Computed values

melt-quenched amorphous In11Si21Te68 by r2SCAN+rVV10 (remark: a learned potential made the glass; this method failed its lab check; its conductivities tend to be low) => harmonic (Allen-Feldman) thermal conductivity at 100 K 0.105 W m⁻¹ K⁻¹, harmonic (Allen-Feldman) thermal conductivity at 150 K 0.109 W m⁻¹ K⁻¹, harmonic (Allen-Feldman) thermal conductivity at 200 K 0.111 W m⁻¹ K⁻¹, harmonic (Allen-Feldman) thermal conductivity at 250 K 0.112 W m⁻¹ K⁻¹, harmonic (Allen-Feldman) thermal conductivity at 400 K 0.113 W m⁻¹ K⁻¹, harmonic (Allen-Feldman) thermal conductivity at 500 K 0.113 W m⁻¹ K⁻¹
VAgCs2Se4 (Ibam, #72) by r2SCAN+rVV10 => mean atomic volume 31.7 Å³ per atom
SnLa4As2 (I-42d, #122), Sn-119 Moessbauer spectrometry by r2SCAN+rVV10 => Sn isomer shift relative to CaSnO3 or SnO2 1.90 mm/s, tin quadrupole splitting Δ -0.05 mm/s, Vzz at the Sn nucleus 0.55 ×10²¹ V/m², electric field gradient asymmetry η at the tin nucleus 0.00
CoWAs2 (P63/mmc) by LDA => electronic density of states near the Fermi level (within about 0.2 eV) 0.499 states/eV per atom
YLaBr6 (C2/m, #12) by r2SCAN+rVV10 => energy of exfoliation 11.6 meV/Å^2, exfoliation energy 70 meV/atom, monolayer ionization potential 7.57 eV, monolayer electron affinity χ 3.55 eV
LaSeF (P-6m2, #187), electrons as charge carriers by r2SCAN with spin–orbit coupling => thermopower at 600 K for a doping level of 1e+18 cm⁻³ -470 μV/K, thermopower at 600 K for a doping level of 1e+19 cm⁻³ -276 μV/K, thermopower at 600 K for a doping level of 1e+20 cm⁻³ -110 μV/K
ordered Sc2Mg0.5Zn0.5Al (R-3m, #166) by r2SCAN => free-carrier plasma energy without interband screening 3.02 eV, minimum unscreened plasma energy over polarizations 2.92 eV, ħω of the lowest plasmon 13.60 eV, plasmonic quality factor −ε1/ε2 at 633 nm 0.09, opaque-surface solar absorptance α_sol 45 %, T_vis of a 10 nm film 22 %
Ge impurity on the Si site at the interface between C54-phase TiSi2(311) and Si(111), 0.43×10¹⁴ atoms/cm² by r2SCAN (remark: an idealized interface; this method failed its lab check) => ΔSBH for electrons (doped − undoped) 0.00 eV
SnKS3 (P-1, #2), (001) in-plane biaxial strain of -1.5% by r2SCAN+D3(BJ)-ATM => calculated band-gap energy 1.61 eV
AlMnV2 (Immm, #71) by r2SCAN => mean V Bader volume 12.7 Å3, mean Mn Bader volume 16.4 Å3, mean Al Bader volume 12.8 Å3
Hg2SrO2Cl2 (P2_1/c, #14) by HSE06 => calculated minimum direct energy gap 3.14 eV, calculated band gap with SOC 3.05 eV, calculated direct band gap with SOC 3.10 eV
CoCuCsBr5 (P-1, #2) by r2SCAN+U+rVV10 => mean Cs Bader volume 36.8 Å3, mean Cu Bader volume 12.3 Å3, mean Co Bader volume 13.8 Å3, mean Br Bader volume 34.4 Å3
BaLa2TiN4 (Cmcm) by r2SCAN => bulk modulus divided by modulus of rigidity 2.38, longitudinal sound velocity vL 5.28 km/s, transverse elastic wave velocity vt 2.74 km/s, average speed of sound 3.07 km/s, θ_Debye 347 K, minimum lattice thermal conductivity 0.86 W m⁻¹ K⁻¹
monolayer antimonene on Co(10-10) by r2SCAN+rVV10 with HSE06 band edges (remark: the sheet didn't stay whole; this method failed a lab check: a barrier's change between two contacts, against spectra) => Schottky barrier Φn 1.004 eV, Schottky barrier Φp 0.465 eV
GeBrI (C2/m, #12) by rVV10 => frequency of the lowest Γ-point optical mode (negative values denote imaginary frequencies) 41.83 cm⁻¹
MgGeSb2 (I-42d, #122) by r2SCAN+rVV10 => D_calc 4.55 g/cm3, energy relative to competing phases 94 meV/atom, E_coh 2.98 eV atom⁻¹